Computed values

| Formula | Symmetry | Functional | HSE06 band-gap energy (SOC included) [eV] | VBM spin splitting (HSE06) [meV] | Conduction-band-edge spin splitting calculated with HSE06 [meV] | Valley splitting at the valence band maximum (HSE06) [meV] | Eg^dir − Eg (HSE06+SOC) [eV] |
|---|---|---|---|---|---|---|---|
| CsPb2Po(CO3)F | R3m | HSE06 with spin-orbit coupling | 1.10 | 788 | 744 | 788 | 0.10 |